Calculated properties

- Sn$_2$C (P3m1, #156): DFT-r2SCAN unit cell volume (72 atoms) 2031 Å³
- Li$_2$MgSnSe$_3$S (P1, #1): DFT-HSE06 unit cell volume (Z = 1) 198.6 Å³
- Zn$_5$Ga$_{16}$Sn$_3$SbAs$_{23}$ (P1, #1): DFT-r2SCAN unit cell volume (48 atoms) 1129 Å³
- Ca2EuSbN (P4/mmm): DFT-r2SCAN unit cell volume 118.7 Å³, number of atoms in the cell 5
- TiRuAl$_3$ (P3m1, #156): DFT-PBEsol unit cell volume 83.55 Å³, number of atoms in the cell 5
- La$_3$Np$_2$O$_{10}$ (P$\bar{1}$, #2): r2SCAN+U unit cell volume 428.1 Å³, number of atoms in the cell 30, volume per atom 14.27 Å³
- Sn(SO$_4$)F$_2$ (P2$_1$/c, #14): r2SCAN+rVV10 unit cell volume 433.3 Å³, number of formula units Z 4, volume per atom 13.54 Å³
- Y$_2$Mg$_2$O$_5$ (Pnnm, #58): DFT-r2SCAN unit cell volume (Z = 2) 236.0 Å³